{"formula": "RbCeAuSe3", "sg": "Cmcm", "xc": "r²SCAN+rVV10 shifted to the HSE06 gap", "computed energy difference ΔE (absorption onset minus band gap) [eV]": 0.41, "direct absorption edge (α = 10 μm⁻¹) [eV]": 1.96, "589 nm absorption coefficient due to k-conserving transitions [per μm]": 14, "ideal solar cell efficiency for a 0.5 μm thick absorber with direct absorption only [%]": 20.9}